Calculated properties

| crystal | space group | method | result |
|---|---|---|---|
| TiAu2 | I4/mmm | vdW-DF2 | conventional cell volume (6 atoms) 113.8 Å³ |
| Ba2SnPbO6 | Fm-3m | PBEsol | cell volume (40 atoms) 598.3 Å³; volume per atom 14.96 Å³ |
| YAlO3 | R-3c | PET-OMat-S (machine-learned potential) | unit cell volume (hexagonal axes, 30 atoms) 310.7 Å³ |
| W3TeO12 | Pmmm | PBEsol | cell volume V (16 atoms) 219.6 Å³ |
| Li2Ni3VO8 | P2/c | PBE+U | unit cell volume 295.7 Å³; number of atoms in the cell 28 |
| ScZr2Ge6 | P6/mmm | r²SCAN | unit cell volume 171.4 Å³; number of formula units Z 1 |
| Ga2S5 | C2/m | LDA | conventional cell volume (Z = 2) 277.5 Å³; volume per atom 19.82 Å³ |
| Cs16Ag7Nd8CuBr48 | Fm-3m | HSEsol | cell volume (320 atoms) 11470 Å³ |
| SrAgBi2 | P4/nmm | r²SCAN+rVV10 | unit cell volume 232.2 Å³; number of atoms in the cell 8 |
| zinc-blende GaSb | - | PET-MAD-S 1.6 (machine-learned potential) | volume of the conventional unit cell 231.3 Å³; number of atoms in the cell 8 |
| Cd3ZnSe4 | I-42m | r²SCAN+rVV10 | cell volume 428.2 Å³; number of formula units Z 2; volume per atom 26.76 Å³ |
| Zn3BeTe4 | Pmn21 | r²SCAN+rVV10 | unit cell volume 425.6 Å³; number of atoms in the cell 16; volume per atom 26.60 Å³ |
| TiV | Imma | PBEsol | unit cell volume 118.0 Å³; number of atoms in the cell 8; volume per atom 14.75 Å³ |
| LiCuZr4Sb6 | I-42m | LDA | unit cell volume 516.4 Å³; number of atoms in the cell 24 |
| La2Yb2Sb3 | I213 | r²SCAN | cell volume (28 atoms) 873.3 Å³ |
| Ta4C2Se2TeS | Cm | r²SCAN+rVV10 | unit cell volume 355.6 Å³; number of formula units Z 2 |